{"formula": "Ba2Pt4Zn3In", "sg": "P-4m2", "xc": "r2SCAN", "width of hyperbolic range [eV]": 0.00, "mean interband ε2 from 800 to 2500 nm": 33}
{"formula": "InGa3Al2P6", "sg": "Pmm2", "xc": "GFN1-xTB (tight binding)", "lowest optical phonon at the zone centre (negative if imaginary) [cm⁻¹]": 57.98}
{"formula": "Sr0.969Cr0.031O", "sg": "Fm-3m", "case": "random alloy", "xc": "HSE06", "calculated band gap [eV]": 2.9}
{"formula": "CeFeH5", "sg": "Immm", "xc": "r2SCAN", "permittivity at 633 nm (ε1)": 6.0, "permittivity at 633 nm (ε2)": 7.0}
{"formula": "ScAlSe3", "sg": "C2/m", "xc": "r²SCAN+rVV10", "net magnetic moment [μB/atom]": 0.0}
{"formula": "Mn3V(PO4)4", "sg": "Pm", "xc": "r²SCAN+U", "energy above hull [meV/atom]": 39, "density [g/cm³]": 3.57}
{"formula": "Sc4TiN5", "sg": "C2/m", "case": "(31-2) surface", "xc": "r2SCAN", "surface energy [J/m2]": 1.4}
{"formula": "HfVRh6", "sg": "P4/mmm", "xc": "r2SCAN", "unscreened plasma energy of free electrons [eV]": 5.40, "least unscreened plasma energy over polarisations [eV]": 5.14, "lowest plasmon [eV]": 10.09, "plasmonic quality −ε1/ε2 at 633 nm": 0.34, "sunlight absorbed by an opaque piece [%]": 31, "daylight through a 10 nm film [%]": 11}